Simulation summary

1. sodium tantalum oxide NaTaO2 [P63/mmc, no. 194]: r2SCAN cell volume (Z = 2) 86.64 Å³, volume per atom 10.83 Å³
2. MnK2SiO5 [P21, no. 4]: r²SCAN+U cell volume 245.5 Å³, number of atoms in the cell 18, volume per atom 13.64 Å³
3. rubidium phosphide Rb3P [P63/mmc, no. 194]: r2SCAN cell volume 324.4 Å³, number of atoms in the cell 8, volume per atom 40.55 Å³
4. beryllium zinc sulfide BeZnS2 [Pmc21, no. 26]: PET-MAD-S 1.6 (machine-learned potential) cell volume 135.4 Å³, number of formula units Z 2, volume per atom 16.92 Å³
5. palladium ruthenium platinum silicide Pd3Ru2PtSi3 [Amm2, no. 38]: PET-OMat-S (machine-learned potential) cell volume 259.4 Å³, number of atoms in the cell 18, volume per atom 14.41 Å³
6. Sc2CO [P-6m2, no. 187]: LDA cell volume 53.26 Å³, number of atoms in the cell 4, volume per atom 13.32 Å³
7. platinum nickel boride PtNi7B4 [Cmm2, no. 35]: HSEsol cell volume (Z = 2) 211.0 Å³, volume per atom 8.792 Å³
8. manganese niobium oxide Mn3Nb6O11 [P-3m1, no. 164]: r²SCAN+U cell volume (20 atoms) 245.2 Å³
9. SbAsBi6 [R3m, no. 160]: PBEsol cell volume (hexagonal axes) 782.9 Å³, number of formula units Z 3, volume per atom 32.62 Å³
10. CaOsO3 [I4/mcm]: LDA cell volume (20 atoms) 224.8 Å³, volume per atom 11.24 Å³
11. lithium manganese fluoride Li3MnF7 [R3m, no. 160]: r²SCAN+U cell volume (hexagonal axes, 33 atoms) 411.2 Å³
12. Sr2AuAs [R3m]: vdW-DF3-opt1 cell volume (hexagonal axes, Z = 3) 380.7 Å³
13. La2Pd2PBiO2 [P4mm, no. 99]: r²SCAN+D3(BJ)-ATM cell volume 156.2 Å³, number of formula units Z 1, volume per atom 19.52 Å³
14. SnSSe [P-6m2]: rev-vdW-DF2 cell volume 145.7 Å³, number of formula units Z 2, volume per atom 24.28 Å³
15. SrCaMn2Bi4 intermetallic [P4mm, no. 99]: PBE (remark: not the ground state) cell volume 230.7 Å³, number of formula units Z 1, volume per atom 28.83 Å³
16. FeCuSr2O3S [P4/nmm, no. 129]: r2SCAN cell volume 236.6 Å³, number of formula units Z 2, volume per atom 14.79 Å³
17. thallium bismuth fluoride TlBiF4 [C2/m, no. 12]: r²SCAN+rVV10 cell volume (24 atoms) 384.2 Å³, volume per atom 16.01 Å³
18. HgCd3STe3 [Ima2, no. 46]: LDA cell volume 971.4 Å³, number of formula units Z 4
19. zirconium gallium silicide ZrGaSi2 [Cmcm, no. 63]: r2SCAN cell volume (Z = 20) 1443 Å³, volume per atom 18.04 Å³
20. WPtNi intermetallic [P4/nmm, no. 129]: PET-OMat-S (machine-learned potential) cell volume 85.28 Å³, number of atoms in the cell 6
21. K3LuF6 [Ia-3]: r2SCAN cell volume 1562 Å³, number of atoms in the cell 80
22. chromium rhenium boride Cr3ReB8 [Pm, no. 6]: r2SCAN cell volume 96.48 Å³, number of formula units Z 1
23. actinium beryllium silicide AcBeSi [I41md, no. 109]: PBEsol cell volume 257.5 Å³, number of formula units Z 4
24. 1T-TiTe2: r²SCAN+D3(BJ) cell volume 80.93 Å³, number of formula units Z 1, volume per atom 26.98 Å³
25. In2BiO3ClF2 [Pbcm, no. 57]: r²SCAN+rVV10 cell volume (36 atoms) 524.2 Å³
26. BiInSi2O7 [C2, no. 5]: MACE-MPA-0 (machine-learned potential) cell volume (22 atoms) 289.7 Å³, volume per atom 13.17 Å³
27. ZnCdPbMgTe4 [P2/m, no. 10]: B3PW91 cell volume (8 atoms) 233.3 Å³
28. ScBaSiF [P4/nmm, no. 129]: r2SCAN cell volume (8 atoms) 201.5 Å³, volume per atom 25.19 Å³
29. zinc-blende ZnS [F-43m, no. 216]: PET-OMat-S (machine-learned potential) cell volume (Z = 4) 161.6 Å³
30. yttrium tungsten oxide Y6WO12 [R-3, no. 148]: r²SCAN+rVV10 cell volume (hexagonal axes, Z = 3) 763.8 Å³
31. lead magnesium tin sulfide Pb2MgSn2S5 [R-3m, no. 166]: HSE06 cell volume (hexagonal axes) 721.1 Å³, number of formula units Z 3
32. calcite-type ZnCO3: MACE-MPA-0 (machine-learned potential) cell volume (hexagonal axes, 30 atoms) 296.2 Å³